First-principles data

SOGGA11 predicts that LiBSe2 [I-42d, no. 122] has a unit-cell volume (Z = 4) of 265.8 Å³ and a volume per atom of 16.62 Å³. r²SCAN gives Y5Ga3 [P63/mcm] a unit-cell volume of 424.5 Å³ and a number of atoms in the cell of 16. PBE predicts that diamond cubic silicon has a unit-cell volume (8 atoms) of 163.5 Å³. r²SCAN gives InAl2PSb2 [Cm] a unit-cell volume of 337.3 Å³, a number of atoms in the cell of 12 and a volume per atom of 28.11 Å³. PET-OMat-S (machine-learned potential) gives ordered Rh2Sb0.5As0.5 [R-3m, no. 166] a unit-cell volume (hexagonal axes, 18 atoms) of 307.0 Å³. r²SCAN predicts that the lithium zirconium oxide Li3Zr4O2 [P-3m1, no. 164] has a unit-cell volume of 159.5 Å³, a number of atoms in the cell of 9 and a volume per atom of 17.72 Å³. PET-OMat-S (machine-learned potential) gives Ge2Sb2S5 [Cm, no. 8] a unit-cell volume (18 atoms) of 438.5 Å³. PET-OMat-S (machine-learned potential) gives the Pu-Co compound PuCo2 [Fd-3m, no. 227] a unit-cell volume of 326.5 Å³ and a number of atoms in the cell of 24. MACE-MPA-0+D3(BJ) (machine-learned potential) gives the magnesium zinc oxide MgZn5O6 [Cm, no. 8] a unit-cell volume (24 atoms) of 290.4 Å³ and a volume per atom of 12.10 Å³. SCAN gives α-cesium lead bromide a unit-cell volume (Z = 1) of 205.4 Å³ and a volume per atom of 41.09 Å³. r²SCAN predicts that Ce5Mn2B6 [R-3m] has a unit-cell volume (hexagonal axes, Z = 3) of 622.8 Å³. r²SCAN gives MoRu3Ge4 [R3] a unit-cell volume (hexagonal axes) of 349.5 Å³ and a number of formula units Z of 3. PET-OMat-S (machine-learned potential) predicts that the samarium nickel silicide SmNi2Si2 [I4/mmm, no. 139] has a unit-cell volume (10 atoms) of 154.2 Å³. r²SCAN+D4 predicts that tungsten sulfoselenide (WSeS) [P-6m2, no. 187] has a unit-cell volume (6 atoms) of 116.8 Å³. PET-OMAD-S (machine-learned potential) predicts that BaClBr [P4/nmm, no. 129] has a unit-cell volume of 205.3 Å³ and a number of formula units Z of 2. r²SCAN+rVV10 gives the Ti-Mn-Ir-Ni compound TiMnIrNi [P4_2/mmc, no. 131] a unit-cell volume of 107.1 Å³ and a number of formula units Z of 2. r²SCAN+D4 predicts that GeAsSe [Pnna] has a unit-cell volume (24 atoms) of 622.8 Å³ and a volume per atom of 25.95 Å³. mBEEF gives the vanadium titanium carbide VTi3C4 [I4/mmm, no. 139] a unit-cell volume of 155.6 Å³ and a number of atoms in the cell of 16. LDA predicts that bridgmanite (magnesium metasilicate) [Pnma, no. 62] has a unit-cell volume of 160.9 Å³ and a number of atoms in the cell of 20. HSE06 predicts that Rb3MnO4 [I-42m] has a unit-cell volume (16 atoms) of 338.3 Å³ and a volume per atom of 21.14 Å³. r²SCAN predicts that tungsten trioxide (WO3) [R3c, no. 161] has a unit-cell volume (hexagonal axes, Z = 6) of 323.8 Å³. r²SCAN gives the Ca-Mg-Al compound Ca4Mg31Al6 [P321, no. 150] a unit-cell volume (Z = 1) of 937.3 Å³. SevenNet-l3i5 (machine-learned potential) predicts that the magnesium cadmium zinc oxide Mg2CdZnO4 [Pm, no. 6] has a unit-cell volume of 107.2 Å³, a number of formula units Z of 1 and a volume per atom of 13.39 Å³. SevenNet-l3i5 (machine-learned potential) gives the Zr-Ni-Cu compound Zr3Ni2Cu [Cmmm, no. 65] a unit-cell volume of 202.0 Å³, a number of atoms in the cell of 12 and a volume per atom of 16.83 Å³.